Calculated properties

[DFT (LDA)] trigonal WSnS4 (P3m1, trigonal): unit cell volume = 114.5 Å³, number of formula units Z = 1, volume per atom = 19.08 Å³
[DFT (r2SCAN)] monoclinic MnIrSi2 (C2/m, monoclinic): unit cell volume (8 atoms) = 94.76 Å³
[DFT (r2SCAN)] Au2Ag3 (C2/m): unit cell volume (10 atoms) = 173.7 Å³
[HSE12s] hexagonal Mo4InC2As (P-6m2, hexagonal): unit cell volume (8 atoms) = 109.6 Å³